Calculated properties

Q: What does TM give for Al2GaPSb2 (#44)?
A: The unit cell volume (12 atoms) is 307.6 Å³ and the volume per atom is 25.63 Å³.

Task: estimate the r2SCAN+rVV10 result for AuGaSiO5 (P21/c).
Answer: unit cell volume (32 atoms) 371.2 Å³ and volume per atom 11.60 Å³

Q: What does PET-OMat-S (machine-learned potential) give for CuAuCl2 (#156)?
A: The unit cell volume (4 atoms) is 88.06 Å³ and the volume per atom is 22.02 Å³.

Task: estimate the GGA-PBEsol result for B20 RuGe.
Answer: unit cell volume 112.6 Å³, number of formula units Z 4 and volume per atom 14.08 Å³

Q: What does MACE-MPA-0 (machine-learned potential) give for B2CoNi (#123)?
A: The unit cell volume (Z = 1) is 30.67 Å³ and the volume per atom is 7.668 Å³.

Q: What does r2SCAN+rVV10 give for BiTeCl (P21/m)?
A: The unit cell volume is 202.7 Å³ and the number of atoms in the cell is 6.

Q: What does GGA-PBEsol give for Cu2AgPSe4 (#121)?
A: The unit cell volume is 339.3 Å³ and the number of formula units Z is 2.

Task: estimate the r²SCAN result for Sn3InPd (#12).
Answer: unit cell volume (20 atoms) 492.6 Å³

Task: estimate the r2SCAN+rVV10 result for NdTe3 (#63).
Answer: unit cell volume 504.0 Å³ and number of formula units Z 4

Task: estimate the GGA-PBE result for Ce2SbN2 (#139).
Answer: unit cell volume (10 atoms) 212.2 Å³

Task: estimate the r²SCAN result for Zr3GeO (Cmcm).
Answer: unit cell volume 335.8 Å³ and number of formula units Z 4

Task: estimate the r²SCAN result for Ni6LiSi4 (#187).
Answer: unit cell volume 130.6 Å³ and number of formula units Z 1

Q: What does GGA-PBE give for CuInO (#67)?
A: The unit cell volume (Z = 4) is 225.2 Å³.

Q: What does PET-OMat-S (machine-learned potential) give for B2 ZnYb?
A: The unit cell volume (2 atoms) is 43.11 Å³.

Task: estimate the r²SCAN result for Heusler TiRu2Sn (Fm-3m).
Answer: unit cell volume 244.4 Å³ and number of atoms in the cell 16

Q: What does GGA-PBE give for Co2NiPtSi8 (P2/m)?
A: The unit cell volume (Z = 1) is 165.4 Å³.

Q: What does GGA-PBE give for LiMnO2 (P-1)?
A: The unit cell volume is 37.86 Å³, the number of formula units Z is 1 and the volume per atom is 9.466 Å³.

Q: What does SevenNet-l3i5 (machine-learned potential) give for CrPt3 (I4/mmm)?
A: The unit cell volume (16 atoms) is 242.0 Å³ and the volume per atom is 15.12 Å³.

Task: estimate the GGA-PBEsol result for ZnCd7S8 (#156).
Answer: unit cell volume 382.8 Å³ and number of formula units Z 1

Task: estimate the GGA-PBEsol result for TiZr2HfO8 (#21).
Answer: unit cell volume 321.0 Å³, number of formula units Z 2 and volume per atom 13.38 Å³

Q: What does r²SCAN give for Mg2CaLi3N3 (#194)?
A: The unit cell volume is 197.3 Å³ and the number of formula units Z is 2.

Task: estimate the PET-OMAD-S (machine-learned potential) result for AlTi2N (#194).
Answer: unit cell volume 102.9 Å³ and number of atoms in the cell 8

Q: What does HSEsol give for Ir2Ru4Mn3Hf3 (#123)?
A: The unit cell volume is 181.7 Å³, the number of formula units Z is 1 and the volume per atom is 15.14 Å³.

Task: estimate the HSEsol result for tetragonal Mo5Si3.
Answer: unit cell volume (Z = 4) 441.9 Å³